{"formula": "AgSbTeO6", "sg": "P-31c", "xc": "r2SCAN", "energy above hull [meV/atom]": 0.0, "cohesive energy [eV/atom]": 3.82, "density [g/cm³]": 6.06, "formation energy with spin-orbit coupling [eV/atom]": -1.063}
{"formula": "Na₂Ra₄W₂O₁₁", "sg": "Amm2, No. 38", "xc": "r2SCAN", "energy above hull [meV/atom]": 0.0, "cohesive energy [eV/atom]": 5.61, "density [g/cm³]": 7.95, "formation energy with spin-orbit coupling [eV/atom]": -2.701}
{"formula": "Ni₂InSeS₂", "sg": "Cc, No. 9", "xc": "r2SCAN", "energy above hull [meV/atom]": 88, "cohesive energy [eV/atom]": 3.83, "density [g/cm³]": 5.13}
{"formula": "CuCo(PO4)2", "sg": "P21/m", "xc": "r2SCAN", "energy above hull [meV/atom]": 68, "cohesive energy [eV/atom]": 4.88, "density [g/cm³]": 3.65}
{"formula": "AmCm3(PO4)4", "sg": "Cm", "xc": "r2SCAN", "energy above hull [meV/atom]": 14, "cohesive energy [eV/atom]": 6.13, "density [g/cm³]": 7.27, "net moment [μB per formula unit]": 0.00, "formation energy with spin-orbit coupling [eV/atom]": -3.097}
{"formula": "K₃Tb₂ErS₆", "sg": "C2/m, No. 12", "xc": "r²SCAN+rVV10", "remark": "4f levels left out", "energy above hull [meV/atom]": 1, "density [g/cm³]": 4.33}
{"formula": "Bi₂Fe₄O₉", "sg": "Pbam, No. 55", "measured": "density 6530 kg/m³", "xc": "r²SCAN+U", "energy above hull [meV/atom]": 0.0, "density [g/cm³]": 6.35, "formation energy with spin-orbit coupling [eV/atom]": -1.536}
{"formula": "CsBe₂ScF₈", "sg": "R-3, No. 148", "xc": "r2SCAN", "energy above hull [meV/atom]": 9, "cohesive energy [eV/atom]": 5.32, "density [g/cm³]": 3.11}